First-principles data

DFT-PBEsol gives tetragonal CsKRb$_2$Li$_4$Te$_4$ in I4mm a unit cell volume of 755.9 Å³, a number of formula units Z of 2 and a volume per atom of 31.50 Å³.
MACE-MPA-0 (machine-learned potential) gives tetragonal AlGaSe$_5$ in I$\bar{4}$ a unit cell volume (Z = 2) of 363.6 Å³.
DFT-r2SCAN gives β-Li$_3$TaO$_4$ a volume of the unit cell (Z = 8) of 595.2 Å³.
DFT-r2SCAN gives orthorhombic Y$_3$Cu$_4$Ga$_4$ in Immm a unit-cell volume of 394.2 Å³ and a number of formula units Z of 2.
MACE-MPA-0 (machine-learned potential) gives monoclinic Co$_3$Bi$_2$P$_2$ in C2/m a unit cell volume (Z = 4) of 472.6 Å³.
WC predicts that monoclinic Ga$_2$AlSb$_3$ in Cm has a volume of the unit cell of 703.4 Å³ and a number of formula units Z of 4.
DFT-r2SCAN gives V2CH2 in C2/m a cell volume V of 95.10 Å³, a number of formula units Z of 2 and a volume per atom of 9.510 Å³.
r2SCAN+U gives orthorhombic MnHfO$_3$ in Pnma a conventional cell volume (20 atoms) of 235.2 Å³.
TM predicts that monoclinic Y$_6$Sb$_3$Te$_2$Se in C2/m has a unit cell volume (24 atoms) of 669.9 Å³.
HSEsol predicts that GdAg15Al7[BO3(OH)](BO4)7 in P1 has a conventional cell volume of 680.3 Å³, a number of formula units Z of 1 and a volume per atom of 10.63 Å³.
PBE+D3(BJ) gives monoclinic MgCaCl$_4$ in P2/m a volume of the unit cell of 148.6 Å³ and a number of formula units Z of 1.
DFT-r2SCAN predicts that CdHgZnSe3 in Imm2 has a cell volume (12 atoms) of 322.7 Å³.
PBE+U gives Sr4RuMnO8 in Cmmm a unit cell volume of 396.2 Å³, a number of atoms in the cell of 28 and a volume per atom of 14.15 Å³.
DFT-r2SCAN predicts that Zr6Rh7Ga16 in Fm-3m has a cell volume (Z = 4) of 1863 Å³ and a volume per atom of 16.06 Å³.
DFT-HSE06 predicts that KLi2SbS4 in I-42m has a unit-cell volume of 387.3 Å³ and a number of atoms in the cell of 16.
rev-vdW-DF2 predicts that triclinic FeSeSN$_3$Cl$_2$ in P$\bar{1}$ (remark: doubtful) has a unit cell volume of 287.4 Å³ and a number of formula units Z of 2.
DFT-r2SCAN gives tetragonal SrTiC in P4/nmm a unit cell volume (18 atoms) of 472.0 Å³ and a volume per atom of 26.22 Å³.
r2SCAN-L predicts that orthorhombic Y$_2$Ag$_2$Te in Amm2 has a cell volume of 265.4 Å³, a number of formula units Z of 2 and a volume per atom of 26.54 Å³.
r2SCAN+rVV10 gives triclinic C$_{38}$H$_{20}$F$_{12}$N$_4$O$_4$Pd$_2$ in P$\bar{1}$ a unit cell volume (80 atoms) of 837.6 Å³.
HISS gives monoclinic ZrTaTiWC$_4$ in Cm a unit cell volume of 173.2 Å³ and a number of formula units Z of 2.
PBE+U predicts that monoclinic Eu$_2$Y$_4$Ag$_5$Ga$_{17}$ in C2/m has a unit cell volume of 1113 Å³, a number of formula units Z of 2 and a volume per atom of 19.88 Å³.
rev-vdW-DF2 predicts that trigonal ZnGa$_2$S$_4$ in P$\bar{3}$m1 has a unit cell volume (14 atoms) of 288.0 Å³.
DFT-PBE predicts that orthorhombic LuNiGe$_2$ in Immm has a volume of the conventional unit cell of 553.6 Å³, a number of atoms in the cell of 32 and a volume per atom of 17.30 Å³.
r2SCAN+U gives monoclinic CuMgV$_2$O$_7$ in Cc a unit-cell volume of 590.0 Å³ and a number of atoms in the cell of 44.